Simulation summary

VPt₆Sb (space group P4/mmm, No. 123) / r²SCAN with spin–orbit coupling / mL(V) with spins along the c direction: 0.042 μ_B / orbital magnetic moment of vanadium with spins along the a axis: 0.059 μ_B
Hf5Fe4Co (space group P4/mmm) / r²SCAN with spin–orbit coupling / Co orbital moment for magnetization along the b axis: 0.064 μ_B / orbital magnetic moment of cobalt with spins along the a axis: 0.058 μ_B
Mo₂FePt (space group P4/mmm, No. 123) / r²SCAN with spin–orbit coupling / mL(Fe) with spins along the c direction: 0.050 μ_B / orbital magnetic moment of iron with spins along the a axis: 0.046 μ_B
VNi₆Rh (space group Amm2, No. 38) / r²SCAN with spin–orbit coupling / orbital magnetic moment of vanadium with spins along the a axis: -0.010 μ_B / V orbital moment for magnetization along the b axis: -0.006 μ_B